Calculations on LuAcBe2Si2 [#194] with r²SCAN yield a ρ of 6.90 g/cm3, a cohesive energy of 4.69 eV/atom and a DOS(EF) of 0.42 per eV per atom.

Calculations on Cs4BaI6 [#71] with r2SCAN+rVV10 yield a ρ of 4.49 g/cm3, an E_hull (compound itself excluded from the hull) of 47 meV per atom and a cohesive energy of 3.12 eV/atom.

Calculations on NiPd3Pt2Si3 [#38] with PBE yield a ρ of 11.14 g/cm3, a cohesive energy of 5.21 eV/atom and a DOS(EF) of 0.21 per eV per atom.

Calculations on Sc2TcZn [Fm-3m] with r²SCAN yield a ρ of 6.03 g/cm3, an E_hull (compound itself excluded from the hull) of 40 meV per atom, a cohesive energy of 4.26 eV/atom and a DOS(EF) of 0.80 per eV per atom.

Calculations on CaY3Au4 [#229] with PBE yield a ρ of 9.67 g/cm3, an E_hull (compound itself excluded from the hull) of 25 meV per atom, a cohesive energy of 4.19 eV/atom and a DOS(EF) of 0.65 per eV per atom.

With r²SCAN, we obtain for RbHClF [#160] a ρ of 2.15 g/cm3 and an E_hull (compound itself excluded from the hull) of 25 meV per atom.

With r2SCAN+U+rVV10, we obtain for Rb2CrF4 [#14] a ρ of 3.88 g/cm3 and an E_hull (compound itself excluded from the hull) of 90 meV per atom.

Calculations on CsRbCr2F6 [#83] with r²SCAN yield a ρ of 4.53 g/cm3, an E_hull (compound itself excluded from the hull) of 60 meV per atom and a cohesive energy of 4.25 eV/atom.